* Ti4LaSr2NaO12 (space group #111): r²SCAN+rVV10 unit cell volume (20 atoms) 233.1 Å³
* Pt8Zr (space group #139): GFN1-xTB (tight binding) unit-cell volume 323.7 Å³, number of formula units Z 2
* ReMoTe4 (space group #187): rev-vdW-DF2 unit cell volume 153.0 Å³, number of atoms in the cell 6
* Ra3AsAt2I (space group Pmmm): r²SCAN unit cell volume 363.0 Å³, number of atoms in the cell 7
* KCaBi (space group P4/nmm): vdW-DF-cx unit cell volume (Z = 2) 239.0 Å³, volume per atom 39.84 Å³
* ScAsO3 (space group #15): r²SCAN cell volume 546.8 Å³, number of atoms in the cell 40
* BaHOBr (space group P63mc): GGA-PBEsol unit-cell volume 182.3 Å³, number of atoms in the cell 8
* LiHfPdGa (space group F-43m): WC unit cell volume (16 atoms) 243.5 Å³
* CoNb2 (space group #140): AM05 volume of the unit cell 181.7 Å³, number of atoms in the cell 12
* TaHfN2 (space group #164): MACE-MPA-0 (machine-learned potential) unit cell volume 45.56 Å³, number of formula units Z 1, volume per atom 11.39 Å³
* NdLi3Sb2 (space group #164): r²SCAN unit cell volume (6 atoms) 134.4 Å³, volume per atom 22.40 Å³
* AlGaS3 (space group #161): GGA-PBE cell volume V (hexagonal axes) 545.4 Å³, number of atoms in the cell 30
* TaCs2Cl6 (space group #225): r²SCAN volume of the conventional unit cell 1133 Å³, number of atoms in the cell 36
* Sn6InBiTe8 (space group #71): r²SCAN cell volume (Z = 2) 1036 Å³
* HfPb3O8 (space group #113): r²SCAN cell volume V (Z = 2) 328.3 Å³
* CuAuTiHf (space group #99): PET-OMat-S (machine-learned potential) volume of the conventional unit cell (Z = 1) 67.77 Å³